DFT results

Ni2TmGe2 (I4/mmm, tetragonal) by r2SCAN => reflectance (450 nm) 40 %, reflectance (550 nm) 38 %, reflectance (633 nm) 44 %, reflectance (650 nm) 47 %
PtNb14Ta (Cmmm, orthorhombic) by r2SCAN => reflectance (450 nm) 55 %, reflectance (550 nm) 61 %, reflectance (633 nm) 65 %, reflectance (650 nm) 66 %